First-principles data

With r²SCAN, we obtain for glassy Zn15.1In14.3Si11.4O59.3 (remark: a learned potential made the glass) an εs of 10.907.
With r²SCAN, we obtain for glassy Hf21.4Ba9.5W4.2O64.9 (remark: a learned potential made the glass) an εs of 14.016.
With r²SCAN, we obtain for glassy Al25.8Hf10.2La1.9O62 (remark: a learned potential made the glass) an εs of 12.960.
With r²SCAN, we obtain for glassy Hf25.5Al9.4O65.1 (remark: a learned potential made the glass) an εs of 16.032.
With r²SCAN, we obtain for amorphous SrTiO3 (remark: a learned potential made the glass) a low-frequency dielectric constant of 15.33 and a high-frequency relative permittivity of 3.77.
Calculations on amorphous In74Si18Sn8 oxide with r²SCAN (remark: a learned potential made the glass) yield an εs of 15.106.
With r²SCAN, we obtain for glassy Al22.2Hf14.8O63 (remark: a learned potential made the glass) an εs of 12.928.
Calculations on amorphous Si81Al19 oxynitride with 70% N with r²SCAN (remark: a learned potential made the glass) yield an εs of 8.134.